intermetallic Mg3Ta2NbPt6 (space group Cmmm) by r2SCAN+SOC -> theoretical band gap 0.0 eV